Simulation summary

compound, symmetry, method, O K-edge XLD [Mb], redshift of the first oxygen K-edge peak from the conduction band onset by the Bethe-Salpeter equation [eV]
orthorhombic Rb2Na3InO4 (rubidium sodium indium oxide), #58, BSE on r²SCAN, 1.86, 1.1
layered perovskite Ca3Ti2O7, -, BSE on r²SCAN, 1.29, 0.5